Calculated properties

Crystal & Space group & Functional & Remark & Result \\
\hline
K2NaIrH6 & Fm-3m & PBEsol & - & cell volume (40 atoms) 510.4 Å³ \\
CaNi4B4 & P42/nmc & r²SCAN & - & cell volume 175.9 Å³; number of formula units Z 2 \\
V8AlMg3O16 & P-4m2 & r²SCAN & - & cell volume 292.0 Å³; number of atoms in the cell 28; volume per atom 10.43 Å³ \\
NbTa2Ge3 & P-3m1 & PET-OMat-S (machine-learned potential) & - & cell volume 109.9 Å³; number of atoms in the cell 6; volume per atom 18.31 Å³ \\
ZnSrO2 & R-3m & vdW-DF-cx & - & cell volume (hexagonal axes) 223.1 Å³; number of atoms in the cell 12 \\
Mn2PdZn & P4/mmm & PET-OMat-S (machine-learned potential) & not the ground state & cell volume 58.76 Å³; number of formula units Z 1 \\
Cu2Y2Mg & P4/mbm & PET-OMAD-S (machine-learned potential) & - & cell volume 208.2 Å³; number of formula units Z 2; volume per atom 20.82 Å³ \\
Pd3Mg2Si & R-3m & SG4 & - & cell volume (hexagonal axes, 18 atoms) 283.3 Å³; volume per atom 15.74 Å³ \\
CdI2-type MgI2 & - & r²SCAN+rVV10 & - & cell volume 102.8 Å³; number of atoms in the cell 3 \\
Y2AgZn16 & R3m & r²SCAN & - & cell volume (hexagonal axes, 57 atoms) 890.3 Å³ \\
GaAl3P4 & P-43m & PET-MAD-S 1.6 (machine-learned potential) & - & cell volume (8 atoms) 163.6 Å³ \\
CdCa4S5 & R3m & r²SCAN & - & cell volume (hexagonal axes, 30 atoms) 895.2 Å³ \\